Calculated properties

At the r2SCAN+rVV10 level, TiSnPtS6 [P3m1, trigonal] ((0001) plane strained biaxially by +0.8%) shows a (0001) out-of-plane strain of -0.780 %.
At the GGA-PBEsol level, Gd2CN2O2 [P-3m1, trigonal] ((0001) plane strained biaxially by +1.6%) shows a (0001) out-of-plane strain of -1.227 %.
According to r2SCAN+rVV10, 2H-molybdenum ditelluride [P6_3/mmc, hexagonal] ((0001) plane strained biaxially by -1%) has a (0001) out-of-plane strain of 0.525 %.
According to r²SCAN, CdMgSSe [R3m, rhombohedral] ((0001) plane strained biaxially by +1.5%) has a (0001) out-of-plane strain of -1.224 %.